DFT results

We ran Boltzmann equation in r2SCAN+U on trigonal potassium nickel(IV) periodate (KNiIO₆) (P312, no. 149) and found that its κ_C/(κ_P + κ_C) at T = 300 K (r2SCAN+U phonon BTE) is 1.50 %, its ratio of maximum to minimum directional lattice thermal conductivity at 300 K from the Boltzmann transport equation with r2SCAN+U is 8.21, its minimum over directions of the lattice thermal conductivity κ_l at 300 K from Boltzmann transport using r2SCAN with a Hubbard U correction is 1.57 W m⁻¹ K⁻¹, its mean phonon Γ/ω at 300 K (r2SCAN+U BTE) is 0.96 %, its orientation-averaged phonon thermal conductivity at T = 300 K from r²SCAN+U Boltzmann transport calculations is 9.13 W m⁻¹ K⁻¹ and its r2SCAN+U direction-averaged lattice thermal conductivity κ_L for 50 nm grains at 300 K is 5.5 W m⁻¹ K⁻¹.